Calculated properties

r2SCAN+rVV10 run on La2BiSe in R-3m finished: ρλ along the worst axis = 25.1 ×10⁻¹⁶ Ω m²
r2SCAN meta-GGA run on Y2CuZn16 in R3m finished: ρλ along the worst axis = 20.7 ×10⁻¹⁶ Ω m²
r2SCAN meta-GGA run on BaCuSn2S4 in Cmcm finished: ρλ along the worst axis = 62.2 ×10⁻¹⁶ Ω m²
r2SCAN meta-GGA run on LaGa2Ge2 in I4/mmm finished: ρλ along the worst axis = 41.7 ×10⁻¹⁶ Ω m²
r2SCAN meta-GGA run on V4CoIr4 in I4/mmm finished: ρλ along the worst axis = 17.3 ×10⁻¹⁶ Ω m²
r2SCAN meta-GGA run on FeRh4CuAl2 in P4/mmm finished: ρλ along the worst axis = 14.8 ×10⁻¹⁶ Ω m², degree of spin polarization of the current = 45 %
r2SCAN meta-GGA run on YMoSi in Pnma finished: ρλ along the worst axis = 34.9 ×10⁻¹⁶ Ω m²
r2SCAN meta-GGA run on Sc3Cu4Si4 in Immm finished: ρλ along the worst axis = 49.5 ×10⁻¹⁶ Ω m²
r2SCAN+rVV10 run on SrAuBi in P63/mmc finished: ρλ along the worst axis = 670 ×10⁻¹⁶ Ω m²
r2SCAN meta-GGA run on HfIrAl in Pnma finished: ρλ along the worst axis = 26.1 ×10⁻¹⁶ Ω m²
r2SCAN meta-GGA run on NbVGaC in P6_3mc finished: ρλ along the worst axis = 23.8 ×10⁻¹⁶ Ω m²
r2SCAN meta-GGA run on Ta2CoP in Amm2 finished: ρλ along the worst axis = 19.7 ×10⁻¹⁶ Ω m²